Computed values

According to r2SCAN, Sc6Fe2Si (Immm) has a net magnetization of 0.2 Bohr magnetons per atom. At the r2SCAN level, perovskite CaCrO3 (remark: not the ground state) shows a net magnetization of 0.4 Bohr magnetons per atom. According to r2SCAN, CaPdAu6 (P4/mmm) has a bulk modulus K of 120 GPa. At the r2SCAN level, Sr4Al6O12Te sodalite shows an elastic modulus c11 of 123 GPa, an elastic modulus c12 of 69.8 GPa and an elastic modulus c44 of 49.8 GPa. At the PBEsol level, LiTiPtIn (F-43m) shows a computed E_gap of 1.1 eV. According to r2SCAN, MgNbGa2 (P4/mmm) has a cell volume per atom of 16 Å3/atom. According to HSE06, SrIn2N2 (P63/mmc) has an ε∞ of 7.79, an optical refractive index of 2.79, a refractive index anisotropy (Δn) of 0.128, a sub-bandgap reflectance of 0.223 and an electronic contribution to the polarizability of 14.6 Å³ per formula unit. According to r²SCAN+rVV10, Sn16(AsF3)(BF4)7F25 (Cm) has a cell volume per atom of 15 Å3/atom. At the optB88-vdW level, Ga5Al2P7 (R3m) shows a computed widest gap in the density of states around EF of 1.597 eV and a computed HOMO-LUMO gap of 1.597 eV. According to r2SCAN, calcite-type zinc(II) carbonate has a lattice parameter a of 4.651 Å and a unit-cell edge length c of 14.962 Å. Experimentally, it has a = 4.653 Å (smithsonite). According to r2SCAN, Mg3Pt4In (I4/mmm) has a reflectance at 450 nm of 55 %, a reflectance at 550 nm of 54 %, a reflectance at 633 nm of 60 % and a reflectance at 650 nm of 61 %. At the r²SCAN+U level, a random alloy of Fe0.5Cr1.5O3 (R-3c) shows a mixing enthalpy of 18.2 meV per atom, a ΔH_mix/[x(1 − x)] of 0.242 eV per shared site, a ρ of 5.20 g/cm3 and a relative volume deviation from Vegard's law of 0.2 %. At the HSE06 level, Cr_{i} migration in zinc monosulfide (zinc-blende, q = +1, unpaired electrons: 5) (remark: this method missed its lab check) shows an activation energy for 3D migration of 0.57 eV. According to r²SCAN+D3(BJ), HfPtSSe3 (P3m1) (biaxial ε∥ = +1.5%, (0001) plane) has a cell volume per atom of 23 Å3/atom. According to r2SCAN, Sr3Zn2Ge2 (C2/m) has a bare conduction-electron plasma energy Ep of 2.66 eV, a minimum unscreened plasma energy over polarizations of 1.86 eV, a lowest plasmon excitation energy of 11.58 eV, a solar absorptivity of the opaque material of 55 %, a light transmittance τv of a 10 nm layer of 33 % and a hyperbolic spectral bandwidth Δ(ħω) of 0.00 eV. At the PBEsol+DMFT level, Mn5Hg (Cmmm) shows a largest screened d-shell local moment in the paramagnetic phase of 3.254 Bohr magnetons and a largest instantaneous d-electron local moment of 3.466 Bohr magnetons. According to r²SCAN+SOC, Ta2Al3Si (Fmmm) has an average DOS within approximately ±0.2 eV of the Fermi level of 0.270 states/eV per atom. At the r2SCAN level, Ni8SiAs2 (C2/m) shows an occupation n_4p per As atom of 3.8 and a band center ε_4p − EF of occupied As states of -5.50 eV. At the LDA level, Ta2NbIr3In3 (Amm2) shows a computed E_gap of 0.0 eV. At the r2SCAN level, La3Pt8Sn (R3m) shows a wavelength of the dip in reflectivity of 740 nm and a dip reflectance of 50 %. At the r2SCAN level, BaSrHg2Pb2 (P3m1) shows a computed E_gap of 0.0 eV. According to r2SCAN, Pd6Zn5As (Immm) has an ε2 at 0.5 eV excluding the intraband (Drude) term of 118, an ε2 at 0.75 eV excluding the intraband (Drude) term of 81, an ε2 at 1 eV excluding the intraband (Drude) term of 44, an ε2 at 1.25 eV excluding the intraband (Drude) term of 26, an ε2 at 1.5 eV excluding the intraband (Drude) term of 17 and an ε2 at 2 eV excluding the intraband (Drude) term of 8.9. At the r²SCAN+rVV10 level, InSe3 (P1) (T = 300 K) shows a median phonon group velocity (heat-carrying modes, κ_max direction) of 1.2 km/s and a median phonon scattering time for heat-carrying modes in the direction of best heat conduction of 13 ps. At the r²SCAN with HSE06 band edges level, a vacancy on the O sublattice in SrSnTeO6 (P312) (remark: further charges may be stable) shows a FWHM at 300 K of the luminescence from hole capture by a centre of charge 0 of 0.67 eV.